triclinic C11H14N4O2 (space group P1, No. 1) was studied in r²SCAN+rVV10, where its hole effective mass at 2° from the a axis equals 4.0 m₀.
Within r2SCAN, Ca6Zn5Al (space group Cmmm) is found to have an average QTAIM charge of Ca of 1.29 e, an average QTAIM charge of Zn of -1.26 e and an average QTAIM charge of Al of -1.44 e.
Within r²SCAN+U+rVV10, monoclinic InMn2NaCl6 (space group C2/c, No. 15) is found to have a computed band gap of 2.80 eV.
hexagonal Mn2Nb (space group P63/mmc, No. 194) was studied in r2SCAN, where its average volume per atom equals 14.7 Å3/atom.